Computed values

We ran DFT-HSE06 on ThOs$_2$P$_2$ (space group Pnma) and found that its theoretical least direct gap is 0.75 eV.